DFT results

HSE06+D3 predicts that hexagonal tantalum diboride has a volume of the unit cell of 26.34 Å³ and a number of atoms in the cell of 3.
MACE-MPA-0+D3(BJ) (machine-learned potential) gives InGa7Se8 (#156) a volume of the unit cell of 404.8 Å³, a number of atoms in the cell of 16 and a volume per atom of 25.30 Å³.